formula  space group  theory  near-Fermi-level density of states (DOS, window half-width ≈ 0.2 eV) [states/eV per atom]
RuNi3Ge2  P4mm  mBEEF  0.810